First-principles data

We ran PET-MAD-S 1.6 (machine-learned potential) on AuSn2 (I4/mmm, tetragonal) and found that its cell volume V is 140.9 Å³ and its number of formula units Z is 2. We ran rev-vdW-DF2 on 3R-GaSe and found that its cell volume V (hexagonal axes) is 298.9 Å³ and its number of formula units Z is 6. We ran MACE-MPA-0 (machine-learned potential) on CoN (P-6m2) and found that its cell volume V is 15.69 Å³ and its number of atoms in the cell is 2. When TaTiSi (P4/nmm, tetragonal) is calculated with mBEEF, the cell volume V (Z = 2) is 97.22 Å³. We ran MACE-MPA-0 (machine-learned potential) on Hg2SeTe (Amm2) and found that its cell volume V is 231.6 Å³ and its number of formula units Z is 2. When Sr2CaPbO (P4/mmm, tetragonal) is calculated with LAK, the cell volume V (5 atoms) is 134.9 Å³. We ran r2SCAN on MnFe2PtNi4 (P4/mmm, tetragonal) and found that its cell volume V (Z = 1) is 96.30 Å³ and its volume per atom is 12.04 Å³. When TaNb2W3C5 (Cm, monoclinic) is calculated with MACE-MPA-0 (machine-learned potential), the cell volume V (22 atoms) is 260.6 Å³ and the volume per atom is 11.85 Å³. When SrIn2SnO6 (R-3, rhombohedral) is calculated with r2SCAN, the cell volume V (hexagonal axes, 30 atoms) is 467.3 Å³ and the volume per atom is 15.58 Å³. When TmIn2Sn (P4/mmm) is calculated with r2SCAN, the cell volume V (Z = 1) is 97.72 Å³ and the volume per atom is 24.43 Å³. When Ca3Al (P-6m2, hexagonal) is calculated with PBEsol, the cell volume V (4 atoms) is 136.3 Å³. When t-HfO2 is calculated with r2SCAN, the cell volume V (6 atoms) is 66.54 Å³. We ran PET-MAD-S 1.6+D3(BJ) (machine-learned potential) on Lu2S3 (R-3m) and found that its cell volume V (hexagonal axes, 15 atoms) is 370.4 Å³. We ran LDA on CdZn2PSb (P4mm) and found that its cell volume V is 105.8 Å³ and its number of atoms in the cell is 5. We ran PBEsol on GaAl4P2Sb3 (R3m) and found that its cell volume V (hexagonal axes) is 762.3 Å³ and its number of atoms in the cell is 30. We ran r²SCAN+D3(BJ)-ATM on SrSeO3 (Pnma, orthorhombic) and found that its cell volume V (20 atoms) is 302.1 Å³ and its volume per atom is 15.10 Å³.